| crystal | symmetry | system | theory | calculated band gap [eV] |
|---|---|---|---|---|
| Sc₄SeTe₂ | R-3m, #166 | +1% biaxial strain in the (11-20) plane, other dimensions held | PBEsol | 0.00 |